Calculations on MnNi8Al2 [C2/m] with r2SCAN yield a Mn-3d N(E$_F$) per eV per Mn atom of 0.31, a Ni-3d N(E$_F$) per eV per Ni atom of 0.70 and an Al-3p N(E$_F$) per eV per Al atom of 0.23.
Calculations on Ni4Al [I4/m] with r2SCAN yield an EFG V$_{zz}$ (Ni) of -1.55 ×10²¹ V/m², a η$_Q$(Ni) of 0.29, a Ni quadrupolar coupling magnitude of 6.07 MHz, a highest Ni NQR frequency of 3.08 MHz, an EFG V$_{zz}$ (Al) of 0.21 ×10²¹ V/m² and a η$_Q$(Al) of 0.00.
With r2SCAN+rVV10 with HSE06 band edges, we obtain for Cu$_3$VS$_4$(100) contacted by ZrSi$_2$(010) (remark: this method failed a lab check: a barrier's change between two metals on one substrate) an electron barrier height of 0.59 eV and a hole barrier height of 1.41 eV.
Calculations on Ba$_8$RhPt$_2$Zn [No. 10] with r2SCAN yield an average QTAIM charge of Ba of 0.92 e, an average QTAIM charge of Rh of -1.99 e, an average QTAIM charge of Pt of -1.88 e and an average QTAIM charge of Zn of -1.59 e.
With r2SCAN, we obtain for ZnSnGe2O6 [C2/c] an average volume of zinc atoms by Bader partitioning of 11.1 Å³, an average volume of tin atoms by Bader partitioning of 23.0 Å³, an average volume of germanium atoms by Bader partitioning of 8.0 Å³ and an average volume of oxygen atoms by Bader partitioning of 16.0 Å³.
Calculations on InAlAs2 [R3m] (at 600 K) with r2SCAN+rVV10 yield a lattice thermal conductivity (k$_L$) of 11 W m⁻¹ K⁻¹, a lattice contribution to thermal conductivity in the isotopically pure limit of 11 W m⁻¹ K⁻¹, a κ$_{ph}$ with boundary scattering for 100 nm grains of 5.9 W m⁻¹ K⁻¹, a thermal diffusivity of the lattice of 6.6 mm²/s, an isochoric volumetric heat capacity of 1.60 MJ/(m³ K) and a C$_v$-weighted anharmonic phonon linewidth as % of frequency of 1.3.
With r2SCAN, we obtain for Mn$_2$FeGe$_3$ [No. 65] a worst-axis resistivity scaling figure of merit ρ$_0$ × λ of 38.5 ×10⁻¹⁶ Ω m² and a current spin polarisation P of 54 %.
Calculations on n-type conduction in AgH$_3$C$_5$O$_3$S [No. 2] with r2SCAN + spin-orbit coupling (remark: The electrons are so heavy that they may hop rather than move in bands, which the calculation assumes) yield a peak relaxation-time-normalized power factor at 300 K of 4.0 ×10¹⁰ W/(m K² s), a peak relaxation-time-normalized power factor at 600 K of 3.3 ×10¹⁰ W/(m K² s) and a peak relaxation-time-normalized power factor at 900 K of 2.5 ×10¹⁰ W/(m K² s).
Calculations on a Si-for-S substitution in MgBe$_2$S$_3$ [No. 9] with r2SCAN, against HSE06's band edges yield an E$_C$ − E$_D$ of 2.27 eV, an acceptor charge transition level referenced to the VBM of 2.78 eV and a depth ΔE of the deepest defect level from the closer of E$_c$ and E$_v$ of 1.85 eV.
With r2SCAN+rVV10, we obtain for Li(XeF$_2$)$_3$(AsF$_6$) [No. 4] a C46 of -1.1 GPa.
Calculations on holes in the valence band of silver metaborate [No. 122] with r2SCAN + spin-orbit coupling yield a thermoelectric power at 300 K and a carrier density of 1e+18 cm⁻³ of 740 μV K⁻¹, a thermoelectric power at 300 K and a carrier density of 1e+19 cm⁻³ of 542 μV K⁻¹, a thermoelectric power at 300 K and a carrier density of 1e+20 cm⁻³ of 348 μV K⁻¹ and a thermoelectric power at 300 K and a carrier density of 1e+21 cm⁻³ of 180 μV K⁻¹.
Calculations on TlInO$_2$(OH)$_2$(10$\bar{1}$) surface [No. 6] with r2SCAN+rVV10 (remark: may be polar) yield a surface energy per unit area of 1.07 J/m2.